{"formula": "cubic Bi12SnO20", "sg": "I23", "xc": "r²SCAN", "remark": "signs depend on the cell's orientation", "lattice-mediated part of the Pockels coefficient r41 [pm/V]": 2.15}
{"formula": "orthorhombic Ni2PtO4", "sg": "Cmmm", "xc": "r2SCAN+U", "maximum on-site magnetic moment [μ_B]": 1.69, "magnetization [T]": 0.00, "FM stabilisation energy against the most favourable competing order [meV per magnetic atom]": -84}
{"formula": "RbKZnPb", "sg": "Amm2", "xc": "r²SCAN", "calculated direct band gap with SOC [eV]": 0.71}
{"formula": "trigonal Sc3PtZn2", "sg": "P-3m1", "xc": "GGA-PBEsol", "atomic volume [Å3/atom]": 17.6}